Computed values

Crystal	Space group	System	Functional	Result
intermetallic VPdPt	Pmmn	2:2 superlattice	PBEsol	formation energy from the elements -0.45 eV/atom
monoclinic hafnium oxide (10-1) covered by FeNi₃(110)	-	-	r2SCAN+rVV10	closest atomic contact across the interface 1.80 angstrom; interfacial dipole shift 0.18 eV